Computed values

Q: What does r²SCAN+U give for SrCr2O4 [Pnma]?
A: The energy above the hull (EAH) is 41 meV per atom and the calculated density is 5.53 g/cm³.

Q: What does r²SCAN+rVV10 give for a film of Fm-3m Pt (111) on Pnma SnSe (100) (remark: this method failed a lab check: work of separation)?
A: The work of separation is 1.58 J m-2.

Task: estimate the r2SCAN meta-GGA result for orthorhombic Ti3B [Cmcm].
Answer: total magnetic moment per atom 0.00 μ_B/atom

Task: estimate the r²SCAN+rVV10 and r²SCAN result for orthorhombic diindium triselenide (In2Se3) [Imm2].
Answer: average electronic dielectric constant 7.04
Experiment gives In2Se3 (phase not stated) an electronic permittivity of 9.53.